| crystal | space group | theory | result |
|---|---|---|---|
| Ni2PdPt | Pmmm | DFT-r2SCAN | electrons per atom (filled shells, Ni 3d) 8.7; band centre from the Fermi level (filled shells, Ni 3d) -2.00 eV; electrons per atom (filled shells, Pd 4d) 9.3; band centre from the Fermi level (filled shells, Pd 4d) -3.26 eV; electrons per atom (filled shells, Pt 5d) 9.0; band centre from the Fermi level (filled shells, Pt 5d) -3.74 eV |
| Y4InS2 | Cmcm | r²SCAN+rVV10 | electrons per atom (filled shells, S 3p) 4.6; band centre from the Fermi level (filled shells, S 3p) -5.22 eV |
| ordered ScOI0.5Br0.5 | C2/m | r²SCAN+rVV10 | electrons per atom (filled shells, Sc 3d) 1.3; band centre from the valence band top (filled shells, Sc 3d) -3.64 eV; electrons per atom (filled shells, O 2p) 4.9; band centre from the valence band top (filled shells, O 2p) -3.82 eV; electrons per atom (filled shells, I 5p) 5.4; band centre from the valence band top (filled shells, I 5p) -1.44 eV |
| CsZnPuSe3 | Cmcm | r²SCAN+rVV10 | electrons per atom (filled shells, Cs 5p) 6.0; band centre from the valence band top (filled shells, Cs 5p) -8.91 eV; electrons per atom (filled shells, Zn 3d) 10; band centre from the valence band top (filled shells, Zn 3d) -7.41 eV; electrons per atom (filled shells, Pu 6d) 2.1; electrons per atom (filled shells, Pu 5f) 5.4 |
| LiPa8S17 | C2/m | DFT-r2SCAN | electrons per atom (filled shells, Pa 6d) 2.4; electrons per atom (filled shells, Pa 5f) 1.8; band centre from the Fermi level (filled shells, Pa 5f) -1.74 eV; electrons per atom (filled shells, S 3p) 4.4; band centre from the Fermi level (filled shells, S 3p) -3.80 eV |
| ZrFe6Ge6 | Immm | DFT-r2SCAN | electrons per atom (filled shells, Ge 4p) 3.0; band centre from the Fermi level (filled shells, Ge 4p) -4.16 eV |
| La2Mg4PtAu | Amm2 | DFT-r2SCAN | electrons per atom (filled shells, Au 5d) 9.7; band centre from the Fermi level (filled shells, Au 5d) -5.31 eV |
| Eu3Rh2B2N3 | I4/mmm | DFT-r2SCAN | electrons per atom (filled shells, B 2p) 2.0; band centre from the Fermi level (filled shells, B 2p) -4.45 eV; electrons per atom (filled shells, N 2p) 4.0; band centre from the Fermi level (filled shells, N 2p) -2.84 eV |
| Ag6NiF8 | R-3 | r²SCAN+U | electrons per atom (filled shells, Ag 4d) 9.9; band centre from the valence band top (filled shells, Ag 4d) -1.20 eV; electrons per atom (filled shells, Ni 3d) 8.2; band centre from the valence band top (filled shells, Ni 3d) -2.33 eV; electrons per atom (filled shells, F 2p) 5.7; band centre from the valence band top (filled shells, F 2p) -3.60 eV |
| Rb3PaU3S8 | R-3m | r²SCAN+rVV10 | electrons per atom (filled shells, Rb 4p) 6.0; band centre from the Fermi level (filled shells, Rb 4p) -12.42 eV; electrons per atom (filled shells, Pa 6d) 2.4; electrons per atom (filled shells, Pa 5f) 1.8; band centre from the Fermi level (filled shells, Pa 5f) -1.46 eV; electrons per atom (filled shells, U 6d) 2.0 |
| C7H3NO4Zn | Pna2_1 | r²SCAN+rVV10 | electrons per atom (filled shells, Zn 3d) 10; band centre from the valence band top (filled shells, Zn 3d) -4.10 eV; electrons per atom (filled shells, C 2p) 2.5; band centre from the valence band top (filled shells, C 2p) -5.27 eV; electrons per atom (filled shells, O 2p) 4.8; band centre from the valence band top (filled shells, O 2p) -3.17 eV |
| Tl3NbS4 | P-1 | r²SCAN+rVV10 | electrons per atom (filled shells, Tl 6s) 1.9; band centre from the valence band top (filled shells, Tl 6s) -3.73 eV; electrons per atom (filled shells, Tl 6p) 0.9; electrons per atom (filled shells, Nb 4d) 3.8; electrons per atom (filled shells, S 3p) 4.5; band centre from the valence band top (filled shells, S 3p) -1.71 eV |
| CaCoF4 | I4/mcm | r²SCAN+U | electrons per atom (filled shells, Co 3d) 7.1; band centre from the valence band top (filled shells, Co 3d) -2.14 eV; electrons per atom (filled shells, F 2p) 5.8; band centre from the valence band top (filled shells, F 2p) -3.27 eV |
| Y3Ir3Si2 | Pnma | DFT-r2SCAN | electrons per atom (filled shells, Y 4d) 2.0; band centre from the Fermi level (filled shells, Y 4d) -2.59 eV; electrons per atom (filled shells, Ir 5d) 8.1; band centre from the Fermi level (filled shells, Ir 5d) -2.87 eV; electrons per atom (filled shells, Si 3p) 2.9; band centre from the Fermi level (filled shells, Si 3p) -3.87 eV |
| CsTlTcCl6 | P-31c | r²SCAN+rVV10 | electrons per atom (filled shells, Cs 5p) 6.0; band centre from the valence band top (filled shells, Cs 5p) -6.76 eV; electrons per atom (filled shells, Tl 6s) 2.0; band centre from the valence band top (filled shells, Tl 6s) -3.21 eV; electrons per atom (filled shells, Tl 6p) 0.7; electrons per atom (filled shells, Tc 4d) 5.1 |
| CrRh2Pt8 | C2/m | DFT-r2SCAN | electrons per atom (filled shells, Cr 3d) 4.8; band centre from the Fermi level (filled shells, Cr 3d) -2.31 eV; electrons per atom (filled shells, Rh 4d) 8.2; band centre from the Fermi level (filled shells, Rh 4d) -2.80 eV; electrons per atom (filled shells, Pt 5d) 8.9; band centre from the Fermi level (filled shells, Pt 5d) -3.62 eV |
| LiTl3U3Se8 | R-3m | r²SCAN+rVV10 | electrons per atom (filled shells, Se 4p) 4.4; band centre from the valence band top (filled shells, Se 4p) -2.54 eV |
| La7CoAu2 | C2/c | DFT-r2SCAN | electrons per atom (filled shells, La 5d) 2.4; band centre from the Fermi level (filled shells, La 5d) -1.29 eV; electrons per atom (filled shells, La 4f) 0.2; band centre from the Fermi level (filled shells, La 4f) -1.13 eV; electrons per atom (filled shells, Co 3d) 7.9; band centre from the Fermi level (filled shells, Co 3d) -1.74 eV |
| Li2MgPdF6 | P1 | DFT-r2SCAN | electrons per atom (filled shells, Pd 4d) 8.4; band centre from the valence band top (filled shells, Pd 4d) -1.38 eV; electrons per atom (filled shells, F 2p) 5.7; band centre from the valence band top (filled shells, F 2p) -4.12 eV |
| Ca4AuInN2 | Amm2 | DFT-r2SCAN | electrons per atom (filled shells, Au 5d) 9.8; band centre from the Fermi level (filled shells, Au 5d) -4.49 eV; electrons per atom (filled shells, In 5s) 1.6; band centre from the Fermi level (filled shells, In 5s) -5.43 eV; electrons per atom (filled shells, In 5p) 2.6; band centre from the Fermi level (filled shells, In 5p) -2.04 eV |
| CsCoCl3 | P6_3/mmc | r²SCAN+U+rVV10 | electrons per atom (filled shells, Cs 5p) 6.0; band centre from the valence band top (filled shells, Cs 5p) -6.30 eV; electrons per atom (filled shells, Co 3d) 7.2; band centre from the valence band top (filled shells, Co 3d) -2.97 eV; electrons per atom (filled shells, Cl 3p) 5.7; band centre from the valence band top (filled shells, Cl 3p) -1.84 eV |
| Ce2CoGa9Ge2 | P4/nmm | DFT-r2SCAN | electrons per atom (filled shells, Ga 4s) 1.1; band centre from the Fermi level (filled shells, Ga 4s) -6.40 eV; electrons per atom (filled shells, Ga 4p) 2.0; band centre from the Fermi level (filled shells, Ga 4p) -3.47 eV; electrons per atom (filled shells, Ge 4s) 1.3; band centre from the Fermi level (filled shells, Ge 4s) -8.35 eV |
| Ru5Rh7 | Cmmm | DFT-r2SCAN | electrons per atom (filled shells, Ru 4d) 7.1; band centre from the Fermi level (filled shells, Ru 4d) -3.15 eV; electrons per atom (filled shells, Rh 4d) 8.1; band centre from the Fermi level (filled shells, Rh 4d) -3.21 eV |
| Sc3Hf4TaN8 | R-3m | DFT-r2SCAN | electrons per atom (filled shells, N 2p) 4.2; band centre from the Fermi level (filled shells, N 2p) -5.48 eV |
| LaCu2Ag2 | I4/mmm | DFT-r2SCAN | electrons per atom (filled shells, Ag 4d) 9.8; band centre from the Fermi level (filled shells, Ag 4d) -5.09 eV |
| Y2SbO2 | I4/mmm | DFT-r2SCAN | electrons per atom (filled shells, Y 4d) 1.4; band centre from the Fermi level (filled shells, Y 4d) -4.30 eV; electrons per atom (filled shells, Sb 5s) 1.7; band centre from the Fermi level (filled shells, Sb 5s) -8.89 eV; electrons per atom (filled shells, Sb 5p) 3.8; band centre from the Fermi level (filled shells, Sb 5p) -1.91 eV |
| WPd3Pt4 | I4/mmm | DFT-r2SCAN | electrons per atom (filled shells, W 5d) 4.7; band centre from the Fermi level (filled shells, W 5d) -4.14 eV; electrons per atom (filled shells, Pd 4d) 9.3; band centre from the Fermi level (filled shells, Pd 4d) -2.96 eV; electrons per atom (filled shells, Pt 5d) 8.9; band centre from the Fermi level (filled shells, Pt 5d) -3.70 eV |
| Ba3Y2Cu2PtO10 | C2/m | DFT-r2SCAN | electrons per atom (filled shells, Ba 5p) 5.9; band centre from the valence band top (filled shells, Ba 5p) -11.46 eV; electrons per atom (filled shells, Y 4d) 1.3; band centre from the valence band top (filled shells, Y 4d) -3.00 eV; electrons per atom (filled shells, Cu 3d) 9.3; band centre from the valence band top (filled shells, Cu 3d) -2.50 eV |
| SrVCoAs2 | I-4m2 | DFT-r2SCAN | electrons per atom (filled shells, As 4p) 4.2; band centre from the Fermi level (filled shells, As 4p) -3.47 eV |
| C4H9CdCl3N2O | P21/c | r²SCAN+rVV10 | electrons per atom (filled shells, N 2p) 3.6; band centre from the valence band top (filled shells, N 2p) -6.29 eV; electrons per atom (filled shells, H 1s) 0.5; band centre from the valence band top (filled shells, H 1s) -6.07 eV; electrons per atom (filled shells, Cd 4d) 10; band centre from the valence band top (filled shells, Cd 4d) -6.49 eV |
| MgPtIn4 | Cmcm | DFT-r2SCAN | electrons per atom (filled shells, Pt 5d) 9.1; band centre from the Fermi level (filled shells, Pt 5d) -3.70 eV; electrons per atom (filled shells, In 5s) 1.1; band centre from the Fermi level (filled shells, In 5s) -5.69 eV; electrons per atom (filled shells, In 5p) 2.2; band centre from the Fermi level (filled shells, In 5p) -3.52 eV |
| La2Pt4Sn3Bi | P-4m2 | DFT-r2SCAN | electrons per atom (filled shells, Sn 5s) 1.4; band centre from the Fermi level (filled shells, Sn 5s) -7.89 eV; electrons per atom (filled shells, Sn 5p) 2.7; band centre from the Fermi level (filled shells, Sn 5p) -3.37 eV; electrons per atom (filled shells, Bi 6s) 1.7; band centre from the Fermi level (filled shells, Bi 6s) -11.52 eV |